We ran DFT (r2SCAN) on the Gd-Ta-Os compound Gd2Ta11Os7 (P2/m) and found that its unit cell volume (20 atoms) is 346.0 Å³.